Calculated properties

| compound | symmetry | case | functional | remark | result |
|---|---|---|---|---|---|
| In₂MgS₄ | Fd3̄m, no. 227 | point defect Li_{Mg}, in the growth that favours it most | r2SCAN with HSE06 band edges | further charges may be stable | defect formation energy at mid-gap 0.26 eV |
| KCs₂F₃ | Immm, no. 71 | - | r²SCAN | - | DOS effective mass m_d* of the conduction band 0.45 m0; effective density of states in the conduction band at 300 K 7.7e+18 cm⁻³; E_CB2 − E_CB1 0.92 eV; effective mass of holes 2.4 m0; DOS effective mass m*_DOS (holes) 9.5 m0; N_V (300 K) 7.3e+20 cm⁻³ |
| Ti₂ZrHfGe₈ | Pmm2, no. 25 | 1 + 1 superlattice | r²SCAN | - | density ρ 7.684 g/cm³; mean distance to the closest neighbouring atom 2.638 angstrom; unit cell dimension a 3.718 angstrom; unit-cell edge length b 3.728 angstrom; c-axis length 14.76 angstrom; mean separation ⟨d⟩ between hafnium and its 10 closest neighbors 2.866 angstrom |
| In₃PtLa₃Ge₂ | P6̄2m, no. 189 | - | r²SCAN | - | imaginary part of the interband dielectric function at 0.5 eV 26; imaginary part of the interband dielectric function at 0.75 eV 16; imaginary part of the interband dielectric function at 1 eV 23; imaginary part of the interband dielectric function at 1.25 eV 30; imaginary part of the interband dielectric function at 1.5 eV 28; imaginary part of the interband dielectric function at 2 eV 26 |
| C₄H₈N₂O₄ | C2/m, no. 12 | - | r2SCAN+D3(BJ) | - | theoretical electronic band gap 3.2 eV |
| RhCoTiSc | P4mm, no. 99 | - | r²SCAN | - | electric field gradient V_zz at Rh -1.03 ×10²¹ V/m²; η_Q(Rh) 0.00 |
| LuO2H | R-3m | - | r2SCAN+U ΔSCF, scaled to measurement | - | estimated energy of the first Ce³⁺ 4f–5d absorption band 2.75 eV |
| Sn₄In₃Mg₂ | C2/m, no. 12 | - | r²SCAN | - | Mg–Sn nearest-neighbor distance 2.89 angstrom; In–Sn nearest-neighbor distance 3.09 angstrom |
| PtCoCa₂O₆ | P1̄, no. 2 | - | HSE | - | theoretical smallest direct band-gap energy E_g,dir 0.69 eV |
| WPd8 | I4/mmm | - | EAM (force field) | - | second-order elastic constant C44 60.81 GPa; Γ-point frequency of the computational cell's topmost phonon branch 180.8 cm⁻¹; Hill-averaged Poisson ratio 0.391; longitudinal sound velocity v_l (polycrystalline) 4.173 km s⁻¹; isotropic aggregate V_S 1.763 km s⁻¹; Θ_D (elastic) 239.6 K |
| Al₂CuAgS₄ | I4̄2m, no. 121 | point defect Al_{Cu} | DD-RSH-CAM | further charges may be stable | trap level E_t − E_v (0/2+) 2.40 eV; trap depth E_c − E_t (0/2+) 0.89 eV |
| Ni₂Te₃ | R3̄m, no. 166 | - | r2SCAN+rVV10 | - | imaginary part of the interband dielectric function at 3 eV 8.1; imaginary part of the interband dielectric function at 5 eV 7.1 |
| Zn₂GeSiP₄ | I4̄, no. 82 | point defect V_{Si} | r2SCAN with HSE06 band edges | - | ZPL (e⁻ capture at q = +1) 1.41 eV; d_FC (electron capture, initial charge state +1) 0.35 eV; PL band maximum ħω_max for radiative capture of a CBM electron in charge state +1 1.06 eV; full width at half maximum of the emission band at 300 K for electron capture at charge +1 0.33 eV |
| Na₂S·5H₂O | Cmcm, no. 63 | electrons | r2SCAN with spin–orbit coupling | - | thermopower S with 1e+18 carriers/cm³ at 600 K -475 μV/K; thermopower S with 1e+19 carriers/cm³ at 600 K -280 μV/K; thermopower S with 1e+20 carriers/cm³ at 600 K -111 μV/K |
| NaAlSi3O8 | P-1 | holes | r2SCAN with spin–orbit coupling | The holes are so heavy that they may hop rather than move in bands, which the calculation assumes | thermopower S with 1e+18 carriers/cm³ at 600 K 789 μV/K; thermopower S with 1e+19 carriers/cm³ at 600 K 591 μV/K; thermopower S with 1e+20 carriers/cm³ at 600 K 392 μV/K; thermopower S with 1e+21 carriers/cm³ at 600 K 193 μV/K |
| ordered Cd₀.₂Zn₀.₈Te | P3m1, no. 156 | - | r2SCAN+rVV10 | - | average net Bader charge per Cd atom 0.58 e; average net Bader charge per Zn atom 0.61 e; average net Bader charge per Te atom -0.60 e |